With r²SCAN, we obtain for Ta₂SbO₆F₃ (P-3c1, #165) a volumetric mass density of 6.31 g/cm3, a decomposition energy (negative if stable) of -21 meV per atom and an E_coh of 5.97 eV per atom. Calculations on Au₅O(BO₃) (C2/c, #15) with r²SCAN yield a volumetric mass density of 11.23 g/cm3, a decomposition energy (negative if stable) of 166 meV per atom and an E_coh of 4.00 eV per atom. With MS-PBEl, we obtain for AgIr₂CuAl₄ (P4mm, #99) a DOS within ~0.2 eV of E_F of 0.256 states/eV per atom. With r²SCAN+rVV10, we obtain for Rb₂NiTe₂ (C2/m, #12) a magnetic moment per atom of 0.00 Bohr magnetons per atom. With r²SCAN+rVV10, we obtain for K₆GeBr₈ (R-3, #148) a mean energy of the filled bromine 4p states measured from the valence band edge of -1.39 eV. Calculations on NdZnSbO (P4/nmm, #129) with r²SCAN yield a volume per atom of 20.8 Å³/atom. Calculations on Th3As5S (C2/m) with r²SCAN yield a rigidity modulus of 54 GPa and a Young's modulus (Y) of 137 GPa. Calculations on La₂Zn₂Sn (Cmmm, #65) with r²SCAN yield a width of the hyperbolic region of 0.00 eV and an avg. Im ε_inter for λ from 800 to 2500 nm of 34. Calculations on LaPdScSe₃ (P2₁/m, #11) with r²SCAN yield a heat of formation of -1.78 eV per atom. Calculations on Rh₂HfGa (I4/mmm, #139) with r²SCAN yield an interband part of Im ε(ω) at a photon energy of 0.5 eV of 20, an interband part of Im ε(ω) at a photon energy of 0.75 eV of 14, an interband part of Im ε(ω) at a photon energy of 1 eV of 11, an interband part of Im ε(ω) at a photon energy of 1.25 eV of 13, an interband part of Im ε(ω) at a photon energy of 1.5 eV of 14 and an interband part of Im ε(ω) at a photon energy of 2 eV of 16. With r²SCAN, we obtain for La2Ir3ZnSb4 (P-4m2) a Drude plasma energy ħΩ_p of 3.96 eV, a root-mean-square Fermi velocity of 5.54 ×10⁵ m/s, a λ × ρ_0 of 18.5 ×10⁻¹⁶ Ω m², a minimum plasma frequency of 2.54 eV, a largest principal plasma frequency of 4.51 eV and a figure of merit ρλ along the optimal transport axis of 14.8 ×10⁻¹⁶ Ω m². Calculations on SeOF₂ (P1, #1) (1 GPa) with DFT-LDA yield a wavenumber of the lowest-lying optical phonon at the Brillouin zone centre (negative if imaginary) of 150.7 cm⁻¹. Calculations on the In 3d core level of BaCu₃InS₄ (Ama2, #40) (reference: indium, in space group 139) with r²SCAN yield a core-electron binding energy (CEBE) measured from the VB top of 444.76 eV, a chemical shift of the core level of 0.86 eV, an initial-state component of the XPS chemical shift of 0.05 eV and a core-level shift due to final-state effects of 0.81 eV. Calculations on RbCo₂ScBr₈ (C2/m, #12) with HSE yield a largest sphere-integrated Co moment magnitude of 2.60 Bohr magnetons. With r²SCAN with spin–orbit coupling, we obtain for holes in LaScO3 (R-3c) a S at carrier concentration 1e+18 cm⁻³ and T = 300 K of 497 μV/K, a S at carrier concentration 1e+19 cm⁻³ and T = 300 K of 302 μV/K, a S at carrier concentration 1e+20 cm⁻³ and T = 300 K of 136 μV/K and a S at carrier concentration 1e+21 cm⁻³ and T = 300 K of 102 μV/K. With r²SCAN, we obtain for Mn2Rh6B (Fm-3m) a Mn-3d N(E_F) per eV per Mn atom of 0.33, a Rh-4d N(E_F) per eV per Rh atom of 0.78 and a B-2p N(E_F) per eV per B atom of 0.18. With r²SCAN+rVV10, we obtain for a Mg(0001)/TaB₂(10-11) junction a work of separation W_sep of 1.92 J/m^2, a shortest distance across the interface of 2.31 Å and a contact potential V_c of -0.588 eV. Calculations on low-temperature monoclinic BaBiO₃ (P2₁/c, #14) with r²SCAN yield a volumetric mass density of 7.90 g/cm3. Experimentally, BaBiO3 (orthorhombic) has a density of 7.88 g/cm³. Calculations on Vac_{Hg} in Mg₂HgS₃ (Fdd2, #43) (at the defect's most favorable μ limit) with r²SCAN with HSE06 band edges (remark: further charges may be stable) yield a defect formation energy ΔH_D,q (q = +4, E_F = E_V) of 0.28 eV, a defect formation energy ΔH_D,q (q = +3, E_F = E_V) of 0.53 eV, a defect formation energy ΔH_D,q (q = +2, E_F = E_V) of 0.74 eV, a defect formation energy ΔH_D,q (q = +1, E_F = E_V) of 2.01 eV, a defect formation energy ΔH_D,q (q = 0, E_F = E_V) of 2.66 eV and a defect formation energy ΔH_D,q (q = -1, E_F = E_V) of 3.49 eV. With r²SCAN, we obtain for Th5Ge4As (I4/m) a V_zz at the Ge nucleus of -0.76 ×10²¹ V/m², a quadrupole asymmetry parameter for germanium of 0.10, a magnitude of the Ge quadrupole coupling constant of 3.59 MHz, a highest Ge NQR frequency of 0.598 MHz, a V_zz at the As nucleus of -1.03 ×10²¹ V/m² and a quadrupole asymmetry parameter for arsenic of 0.00. With r²SCAN with spin–orbit coupling, we obtain for Cs₂VBr₂Cl₄ (I4/mmm, #139) an orbital magnetic moment of vanadium with spins along the b axis of -0.012 Bohr magnetons, an orbital magnetic moment of bromine with spins along the b axis of 0.002 Bohr magnetons, an orbital moment of V for c-axis magnetisation of -0.049 Bohr magnetons and an orbital moment of Br for c-axis magnetisation of 0.005 Bohr magnetons. Calculations on C₁₄H₈BrFe₂NO₆S₂ (P-1, #2) with r²SCAN+rVV10 yield a 2p-projected electron count per N site in the occupied bands of 3.2, a mean energy of the filled nitrogen 2p states measured from the valence band edge of -5.33 eV, a 1s-projected electron count per H site in the occupied bands of 0.7, a mean energy of the filled hydrogen 1s states measured from the valence band edge of -6.56 eV, a 3d-projected electron count per Fe site in the occupied bands of 6.9 and a mean energy of the filled iron 3d states measured from the valence band edge of -2.55 eV. With r²SCAN shifted to the HSE06 gap, we obtain for ordered Sr₀.₂Ca₀.₈O (C2/m, #12) a direct optical absorption onset E_onset at 1 μm⁻¹ of 5.48 eV, a computed excess of the optical onset over the energy gap of 0.32 eV, a direct optical absorption onset E_onset at 10 μm⁻¹ of 5.68 eV, an α_dir(589 nm) of 0.00 per μm and an ideal PCE at 0.5 μm absorber thickness (direct transitions only) of 0.0 %. Calculations on Ba₃NdInS₆ (R-3c, #167) with r²SCAN+rVV10 (remark: 4f levels left out) yield a computed energy band gap of 2.81 eV. With r²SCAN, we obtain for Y2MgS3 (I4/mmm) an Y-4d N(E_F) per eV per Y atom of 0.58 and a S-3p N(E_F) per eV per S atom of 0.052. Calculations on ZnS (P3m1) with HSE06 with spin–orbit coupling yield a m_h* in the heaviest direction of 1.8 m0, a m_dh* of 1.4 m0 and an effective density of states in the valence band at 300 K of 4e+19 cm⁻³. When ZnS (wurtzite, P63mc) is measured, the hole mass is 0.6 m_e. With r²SCAN, we obtain for Ta4BTe5 (C2/m) a ρλ product along the least favorable axis of 118 ×10⁻¹⁶ Ω m². Calculations on Mg₅Au₃ (I4/mcm, #140) with r²SCAN yield an unscreened plasma energy of the conduction electrons of 5.22 eV, a smallest principal value of unscreened ħω_p of 5.02 eV, an energy of the lowest plasmon mode of 9.56 eV, a −Re(ε)/Im(ε) at a wavelength of 633 nm of 1.9, an opaque-surface solar absorptance α_sol of 16 % and a visible light transmission (VLT) through a 10 nm film of 26 %. Calculations on Vac_{Ba} in Ruddlesden-Popper Ba₂SnO₄ (I4/mmm, #139) with HSE yield a (2+/1-) transition level above the valence band of 0.58 eV, a (2+/1-) transition level below the conduction band of 3.79 eV, a (1-/2-) double acceptor level above the valence band of 0.97 eV and a (1-/2-) double acceptor level below the conduction band of 3.40 eV. With HISS, we obtain for PbGe₄SiN₈ (R3m, #160) a computed E_g^dir of 2.572 eV. With r²SCAN, we obtain for a (10-10) slab of TbNi₂Ir₃ (P6/mmm, #191) (non-spin-polarized) a surface formation energy of 2.38 J/m^2. With r²SCAN, we obtain for NiPdSi₂ (Pmc2₁, #26) a magnitude of the Pd quadrupole coupling constant of 46.0 MHz and a highest Pd NQR frequency of 13.1 MHz.